Crystal & Space group & Theory & Result \\
\hline
NiSn$_4$ & P3$_1$21 & HSE06 hybrid DFT & conventional cell volume 340.3 Å³; number of formula units Z 3; volume per atom 22.69 Å³ \\
Mg$_3$Cd$_2$ZnS$_6$ & P-4m2 & DFT (PBEsol) & conventional cell volume 271.8 Å³; number of atoms in the cell 12 \\
SnGe & P2$_1$ & DFT (PBEsol) & volume of the conventional unit cell 300.8 Å³; number of formula units Z 6; volume per atom 25.07 Å³ \\
HZn$_2$PSe$_5$ & P-1 & r2SCAN meta-GGA & volume of the unit cell 456.9 Å³; number of formula units Z 2 \\